First-principles data

1. BCV2 [Cmcm]: r2SCAN, with independent particles film's extinction coefficient k at 193 nm 2.49, film's refractive index n at 193 nm 1.93, thickness for an optical density of 3 at 193 nm 42 nm
2. Al2Pd5Zn [Pbam]: r2SCAN+rVV10, with independent particles film's extinction coefficient k at 193 nm 1.49, film's refractive index n at 193 nm 1.65, thickness for an optical density of 3 at 193 nm 73 nm
3. C2CaNiO6 [R-3]: r2SCAN+U with the gap of HSE06, with independent particles film's extinction coefficient k at 193 nm 0.17, film's refractive index n at 193 nm 1.91
4. Rb3S3ScSe3Y2 [Cm]: r2SCAN with the gap of HSE06, with independent particles film's extinction coefficient k at 193 nm 1.22, film's refractive index n at 193 nm 2.32